With HSE06 with spin–orbit coupling, we obtain for positive charge carriers (holes) in ZrSr₆O₈ [Fm3̄m] a Seebeck coefficient at 900 K and a carrier concentration of 1e+18 cm⁻³ of 889 μV/K, a Seebeck coefficient at 900 K and a carrier concentration of 1e+19 cm⁻³ of 691 μV/K, a Seebeck coefficient at 900 K and a carrier concentration of 1e+20 cm⁻³ of 493 μV/K and a Seebeck coefficient at 900 K and a carrier concentration of 1e+21 cm⁻³ of 296 μV/K.
With r²SCAN+rVV10, we obtain for C₅H₁₀Cl₄N₃O₂P₃ [P1̄] an electron DOS mass mde of 5.3 m_e, an effective density of states for electrons at T = 300 K of 3.1e+20 cm^-3, a spacing of the two lowest CBs of 0.11 eV, a hole mass of 11 m_e, an effective hole mass for density of states calculations of 7.8 m_e and an effective density of states for holes at T = 300 K of 5.4e+20 cm^-3.
With r²SCAN+rVV10, we obtain for CaSr₅Te₆ [C2/m] (at a temperature of 600 K) a frequency at which the normalised accumulated lattice thermal conductivity for 100 nm crystallites reaches 50% of 57 cm^-1 and a frequency at which the normalised accumulated lattice thermal conductivity for 100 nm crystallites reaches 90% of 90 cm^-1.
With r2SCAN meta-GGA, we obtain for InCr2Se4 [Fd-3m] an electric field gradient Vzz at In of 0.00 ×10²¹ V/m², an electric field gradient Vzz at Cr of -0.75 ×10²¹ V/m², a (Vxx − Vyy)/Vzz at the Cr site of 0.00, an absolute value of eQV_zz/h at the chromium nucleus of 2.72 MHz, a highest zero-field quadrupole resonance frequency of the Cr nuclei of 1.36 MHz and an electric field gradient Vzz at Se of 15.7 ×10²¹ V/m².